InGa$_{2}$Al$_{3}$N$_{6}$ (P3m1) by DFT (LDA) -> cell volume V 135.7 Å³, number of atoms in the cell 12, volume per atom 11.31 Å³
CsI (Fm$\bar{3}$m) by PBE+D4 -> cell volume V (8 atoms) 461.4 Å³